Computed values

| compound | space group | method | r2SCAN gap with the coupling [eV] |
|---|---|---|---|
| Al2 Cd1 O6 Si1 | #15 | r²SCAN + spin-orbit coupling | 3.34 |
| O11 Ta2 W2 | #166 | r²SCAN + spin-orbit coupling | 3.21 |
| Sr4AsPBr2 | P2/m | r²SCAN + spin-orbit coupling | 1.66 |
| K1 S6 Ta1 U1 | #149 | r²SCAN + spin-orbit coupling | 0.90 |